Calculated properties

Crystal & Symmetry & Theory & Result \\
\hline
alpha-tin & Fd-3m & HSE06 hybrid DFT & cell volume V 282.1 Å³; number of atoms in the cell 8 \\
ZnMgSrSi₂ & I-4m2 & OFR2 & cell volume V (10 atoms) 202.5 Å³; volume per atom 20.25 Å³ \\
AlTlAs₂ & I-42d & r2SCAN meta-GGA & cell volume V (Z = 4) 421.0 Å³ \\
PbCdSnS3 & P3m1 & HSE06 hybrid DFT & cell volume V 142.5 Å³; number of atoms in the cell 6 \\
Ge₃C & R3m & r2SCAN meta-GGA & cell volume V (hexagonal axes, Z = 3) 206.6 Å³ \\
Be₂SrN₂ & I4/mcm & DFT (PBEsol) & cell volume V (Z = 4) 233.9 Å³ \\
NbTa₂TiC₄ & P2/m & r2SCAN meta-GGA & cell volume V 87.36 Å³; number of atoms in the cell 8 \\
Cd₄S₃Se & Amm2 & r2SCAN meta-GGA & cell volume V 419.4 Å³; number of formula units Z 2; volume per atom 26.21 Å³ \\
E-phase NiTiSi & - & r2SCANh & cell volume V (12 atoms) 154.0 Å³ \\
Co₄HfMg₂Si₄ & I4/mmm & DFT (PBEsol) & cell volume V 300.5 Å³; number of formula units Z 2 \\
Ni₂Gd₃ & C2/m & r2SCAN meta-GGA & cell volume V (Z = 4) 461.0 Å³ \\
InAg₈ & I4/mmm & r2SCAN meta-GGA & cell volume V (Z = 2) 320.2 Å³ \\
PtWZr₆ & I4/mmm & HSE06 hybrid DFT & cell volume V (16 atoms) 330.4 Å³ \\
InBN₂ & Cmm2 & rev-vdW-DF2 & cell volume V 112.8 Å³; number of atoms in the cell 8; volume per atom 14.10 Å³ \\
KZn₂BO₃Br₂ & R32 & r2SCAN meta-GGA & cell volume V (hexagonal axes) 606.1 Å³; number of formula units Z 3 \\
zinc cyanamide & R-3m & DFT (PBEsol) & cell volume V (hexagonal axes, 12 atoms) 125.7 Å³ \\
Zr₃Au₂CuCs₃N₆ & C222 & DFT (PBE) & cell volume V 658.3 Å³; number of atoms in the cell 30 \\
In2PN & P-4m2 & DFT (PBEsol) & cell volume V (Z = 1) 79.76 Å³ \\
Ti₂CoCs₂O₆ & C222₁ & PBE+U & cell volume V (44 atoms) 859.3 Å³ \\
Sn₂MgSb₂ & Cmc2₁ & PET-MAD-S 1.6 (machine-learned potential) & cell volume V 578.6 Å³; number of formula units Z 4 \\
NiFeB & Ima2 & PET-OMat-S (machine-learned potential) & cell volume V (12 atoms) 107.0 Å³ \\
Al₄Mg₁₉Ba₆ & Immm & r2SCAN meta-GGA & cell volume V (58 atoms) 1646 Å³ \\
Al₂PtFe & P4/mmm & HSE12s & cell volume V 50.28 Å³; number of formula units Z 1 \\
Cd₇Se₃Te₄ & R3m & HISS & cell volume V (hexagonal axes, 42 atoms) 1343 Å³ \\